crystal, symmetry, theory, remark, result
monoclinic Cd₄SiTe₆, Cc, r2SCAN+rVV10, -, cell volume 1420 Å³; number of formula units Z 4
CaZrRhAl, F-43m, B3LYP, -, cell volume (Z = 4) 301.2 Å³
orthorhombic Cs₂Li₄PSb, Pmm2, MACE-MPA-0 (machine-learned potential), -, cell volume 232.7 Å³; number of formula units Z 1
Cs2PdBr4, P4/mmm, PET-OMAD-S (machine-learned potential), -, cell volume 284.5 Å³; number of atoms in the cell 7; volume per atom 40.65 Å³
triclinic LiAgTe₂F₁₀, P1̄, r2SCAN+D4, -, cell volume (28 atoms) 395.9 Å³
IrPt3Si2, I-42d, r2SCAN meta-GGA, -, cell volume (24 atoms) 362.9 Å³
Ge3Si5, P3m1, PET-MAD-S 1.6 (machine-learned potential), -, cell volume 168.6 Å³; number of atoms in the cell 8
ScGa3Al2N6, P2, MACE-MPA-0 (machine-learned potential), -, cell volume (12 atoms) 141.1 Å³; volume per atom 11.76 Å³
tetragonal niobium dioxide fluoride (NbO₂F), P4/mmm, r2SCAN meta-GGA, -, cell volume 60.72 Å³; number of formula units Z 1
BaFe2O4, C2, DFT (PBE), -, cell volume (28 atoms) 457.2 Å³
HfZrMo4O16, C2, PET-OMAD-S (machine-learned potential), -, cell volume 564.0 Å³; number of formula units Z 2
rhombohedral LuGa₂AlO₆, R3̄, r2SCAN meta-GGA, -, cell volume (hexagonal axes) 322.2 Å³; number of atoms in the cell 30
Zr4PdAl, I422, r2SCAN+rVV10, -, cell volume (Z = 2) 243.6 Å³
HfMoS4, P-6m2, PBE+D3(BJ), -, cell volume (Z = 1) 115.5 Å³; volume per atom 19.25 Å³
MgPtGa, P63/mmc, r2SCAN meta-GGA, -, cell volume (6 atoms) 97.14 Å³; volume per atom 16.19 Å³
rhombohedral CdZnSSe, R3m, DFT (PBE), -, cell volume (hexagonal axes) 297.4 Å³; number of formula units Z 3
trigonal Sb₃In₂, P3̄m1, DFT (PBE), -, cell volume 153.9 Å³; number of formula units Z 1; volume per atom 30.78 Å³
rhombohedral SiGe₃, R3m, DFT-LDA, -, "cell volume (hexagonal axes, 24 atoms) 524.0 Å³; volume per atom 21.83 Å³"
tetragonal HfCuGeSi, P4/nmm, DFT-LDA, -, cell volume (Z = 2) 120.3 Å³; volume per atom 15.04 Å³
Chevrel-phase Mo₃Te₄, -, r2SCAN0, -, cell volume (hexagonal axes) 1087 Å³; number of atoms in the cell 42
ScV2Al4, I4/mmm, r2SCAN meta-GGA, -, cell volume 222.0 Å³; number of formula units Z 2; volume per atom 15.86 Å³
monoclinic Sc₆As₂PSb₃, C2/m, HSE12, -, cell volume 537.1 Å³; number of formula units Z 2
orthorhombic Nb₅Mn, Cmmm, r2SCAN+rVV10, -, cell volume (Z = 2) 199.4 Å³
cubic elemental iron (Fe), Fm3̄m, DFT-LDA, doubtful, cell volume 38.49 Å³; number of atoms in the cell 4
hcp niobium metal, -, r2SCAN meta-GGA, -, cell volume 37.12 Å³; number of atoms in the cell 2
La3Mg2Pd3, P63/mcm, r2SCAN meta-GGA, -, cell volume (Z = 2) 389.6 Å³; volume per atom 24.35 Å³
Zr2TiN, P63/mmc, r2SCAN meta-GGA, -, cell volume (8 atoms) 134.4 Å³
V5Mo, P4/mmm, PET-MAD-S 1.6 (machine-learned potential), -, cell volume (Z = 1) 83.15 Å³
tetragonal TiMoCu, P4/nmm, DFT (PBEsol), -, cell volume 85.10 Å³; number of formula units Z 2; volume per atom 14.18 Å³
trigonal Be₂(SCN)₂S, P3̄m1, r2SCAN+rVV10, -, cell volume 145.9 Å³; number of formula units Z 1
monoclinic TaW₂Mo₂, C2/m, r2SCAN meta-GGA, -, cell volume (Z = 2) 162.1 Å³
rhombohedral SnSi₃CGe₃, R3m, HSE12s+SOC, -, "cell volume (hexagonal axes, 24 atoms) 475.9 Å³"